Computed values

Crystal & Space group & Functional & Result \\
\hline
As4S & Pmma & HSE06 & calculated Eg (direct) 1.01 eV \\
NbKS2 & P63/mmc & r²SCAN+rVV10, without spin-orbit coupling, at 300 K & DOS effective mass of electrons mde 3.70 mₑ; density of states effective mass of holes mdh 0.55 mₑ \\
AuCu2Y4Sb8 & I-42m & r2SCAN & PDOS(EF) of yttrium 4d orbitals per eV per atom of Y 0.24; PDOS(EF) of copper 3d orbitals per eV per atom of Cu 0.089; PDOS(EF) of gold 5d orbitals per eV per atom of Au 0.080; PDOS(EF) of antimony 5s orbitals per eV per atom of Sb 0.026; PDOS(EF) of antimony 5p orbitals per eV per atom of Sb 0.33 \\
Tl2TcCl6 & Fm-3m & r²SCAN+rVV10 & largest local spin moment inside an integration sphere 2.02 μB \\